First-principles data

DFT (r2SCAN) run on Ca3Rh2P2 (Pbcm) finished: volume of the conventional unit cell = 554.7 Å³, number of atoms in the cell = 28
r²SCAN+rVV10 run on Ag2RhSiSe5 (I4/mmm) finished: volume of the conventional unit cell (36 atoms) = 870.8 Å³, volume per atom = 24.19 Å³